First-principles data

Compound & Space group & Method & Remark & Result \\
\hline
Hg2Cd3Se5 & I-4m2 & r2SCAN+rVV10 & - & net magnetic moment 0.00 μB per formula unit \\
Cl1 Li5 S2 & #156 & r2SCAN meta-GGA & - & total magnetic moment 0.00 μB/formula unit \\
N2 Sn1 U2 & #139 & r2SCAN meta-GGA & - & total spin moment per formula unit 2.99 μB \\
Sn4 Zr5 & #193 & r2SCAN+rVV10 & - & total spin moment per formula unit 0.00 μB \\
L12 Ni$_{3}$Pt & - & DFT-LDA & - & total spin moment 2.19 μB/formula unit \\
Li3OsO4 & C2/m & DFT (PBEsol) & not the ground state & total magnetic moment 1.98 μB per formula unit \\
Al1 N8 Ta7 & #225 & r2SCAN meta-GGA & - & magnetic moment 0.00 μB per formula unit \\
Co2 Fe4 Pd1 & #107 & r2SCAN meta-GGA & another spin order may be lower & total magnetic moment 15.32 μB/formula unit \\
μ-Nb$_{6}$Co$_{7}$ & - & DFT (PBEsol) & other calculations of this phase find no net moment & M$_{tot}$ 1.10 μB per formula unit \\
Ni1 P1 V1 & #216 & DFT (PBE) & another spin order may be lower & magnetic moment per formula unit 1.84 μB \\
Al1 Co5 Ta2 & #21 & r2SCAN meta-GGA & another spin order may be lower & M$_{tot}$ 3.60 μB per formula unit \\
Co6 Ge2 Si1 & #189 & DFT (PBEsol) & another spin order may be lower & total spin moment 4.95 μB per formula unit \\
2H-MoTe$_{2}$ & #194 & r2SCAN meta-GGA & - & M$_{tot}$ 0.00 μB per formula unit \\
Hg1 O6 Sr2 Ta1 & #2 & r2SCAN+D3 & the magnetic order is undecided & M$_{tot}$ 0.8 μB per formula unit \\
KTmS2 & R-3m & r2SCAN+rVV10 & 4f moments left out & magnetic moment per formula unit 0.00 μB \\
K3 O4 Sb1 & #121 & r2SCAN meta-GGA & - & total spin moment 0.00 μB/formula unit \\
B2 Cr1 Ga1 O6 & #148 & r2SCAN+U & - & total spin moment 3.0 μB per formula unit \\
orthorhombic ZnGeN2 & Pna21 & r2SCAN meta-GGA & - & net moment 0.00 μB/formula unit \\
As2 Rb1 Rh2 & #139 & r2SCAN+rVV10 & - & net moment per formula unit 0.00 μB \\
As4 Co3 Sn3 & #5 & r2SCAN+rVV10 & - & net magnetic moment 0.73 μB/formula unit \\
F5 O2 Ta1 & #44 & r2SCAN+rVV10 & - & net moment 0.00 μB/formula unit \\
CoSO$_{4}$·4H$_{2}$O & #14 & r2SCAN+U+rVV10 & - & M$_{tot}$ 0.00 μB per formula unit \\
Mo1 Sc1 & #129 & DFT (PBEsol) & - & magnetic moment per formula unit 0.00 μB \\
Er4 O9 Ra3 & #146 & r2SCAN meta-GGA & 4f moments left out & net magnetic moment 0.00 μB/formula unit \\